First-principles data

C7H17EuO11 (P-1) by r2SCAN+rVV10 → average volume of europium atoms by Bader partitioning 14.2 Å^3, average volume of hydrogen atoms by Bader partitioning 3.8 Å^3, average volume of carbon atoms by Bader partitioning 6.5 Å^3, average volume of oxygen atoms by Bader partitioning 16.3 Å^3
Ga3InNAs3 (Pmm2) by PET-OMat-S (machine-learned potential) → lowest optical phonon frequency at Γ (imaginary shown as negative) 49.73 1/cm
CsRbPtGe2 (P-1) by r2SCAN+rVV10 → computed bandgap energy 0.0 eV
Ge(SO3)2 (P21/c), holes by HSE06 + SOC (remark: The holes are so heavy that they may hop rather than move in bands, which the calculation assumes) → thermoelectric power (TEP) at 600 K with doping of 1e+18 per cubic centimetre 868 uV/K, thermoelectric power (TEP) at 600 K with doping of 1e+19 per cubic centimetre 670 uV/K, thermoelectric power (TEP) at 600 K with doping of 1e+20 per cubic centimetre 471 uV/K, thermoelectric power (TEP) at 600 K with doping of 1e+21 per cubic centimetre 272 uV/K